Simulation summary

the sodium calcium arsenide NaCaAs (F-43m) was studied in PET-OMat-S+D3(BJ) (machine-learned potential), where its cell volume V (12 atoms) equals 320.7 Å³.
Within PET-OMat-S (machine-learned potential), Sn$_{2}$Sb$_{2}$SeTe$_{4}$ (Cm) is found to have a cell volume V of 610.7 Å³, a number of atoms in the cell of 18 and a volume per atom of 33.93 Å³.